Zn4MnBe8 in I4/mmm; GGA-PBE; unit-cell volume (26 atoms) 274.6 Å³
SnAu2In2 in P-3m1; MACE-MPA-0 (machine-learned potential); unit-cell volume 123.3 Å³; number of atoms in the cell 5